{"compound": "tetragonal La4YS4", "space_group": "I4/m", "method": "r²SCAN+rVV10", "C_abs/V of a small sphere in water (400–700 nm) [μm²/μm³]": 38, "C_abs/V of a small sphere in water (700–1350 nm) [μm²/μm³]": 9.7}
{"compound": "Cs2CaCdI6", "space_group": "P-3m1", "method": "r²SCAN+rVV10", "m_e* [m_e]": 0.55}
{"compound": "BaCaCu2Ga2", "space_group": "P-3m1", "method": "r²SCAN", "K_0 [GPa]": 49}
{"compound": "Mg3Ni3MnO8", "space_group": "R-3m", "system": "at 300 K", "method": "r²SCAN+U", "median mean free path of heat-carrying phonons [nm]": 50, "median heat-carrier speed [km s⁻¹]": 4.4, "median τ of heat-carrying phonons [ps]": 13}
{"compound": "rock-salt MgSe", "space_group": "Fm-3m", "system": "-2% biaxial strain in the (001) plane", "method": "QSGW", "theoretical direct gap E_g,dir [eV]": 4.689, "experiment": "unstrained MgSe (zincblende, F-43m): band gap = 4.0 eV"}
{"compound": "Cs2Mn(SO4)2·6H2O", "space_group": "P21/c", "method": "r²SCAN+U", "u_rms(O) along a at 298 K [Å]": 0.172, "b-axis RMS displacement of O at 298 K [Å]": 0.169, "root-mean-square displacement of oxygen along the c axis at 298 K [Å]": 0.165}
{"compound": "AlVO4", "space_group": "I-4", "system": "(100) surface, ending in half a plane of O over O, from the bulk band edges", "method": "r²SCAN", "surface IP [eV]": 8.9}
{"compound": "monoclinic Ba2Ni2Ge2N", "space_group": "C2/m", "method": "r²SCAN", "elastic tensor component C11 [GPa]": 70.4, "elastic tensor component C12 [GPa]": 36.6, "elastic tensor component C13 [GPa]": 35.4, "elastic tensor component C22 [GPa]": 115, "elastic tensor component C23 [GPa]": 45.9, "elastic tensor component C33 [GPa]": 98.3}